Computed values

NiAuAl2 in R3m was studied in HSE12s+SOC, where its volume of the unit cell (hexagonal axes, Z = 3) equals 177.1 Å³.